Computed values

LiTa8Mo4N16 (P4/mmm) by r²SCAN → total spin moment per formula unit 0.00 μB